Computed values

r2SCAN+SOC predicts that Magnéli phase V$_{9}$O$_{17}$ has a largest magnitude of the atomic orbital moment μ$_{L}$ of 0.024 μ_B.